[r2SCAN+U] MoTeO₆ [P2₁/c]: unit cell volume (32 atoms) = 390.7 Å³
[DFT (r2SCAN)] La3Rh3Zn [Cmcm]: unit cell volume (Z = 4) = 629.7 Å³, volume per atom = 22.49 Å³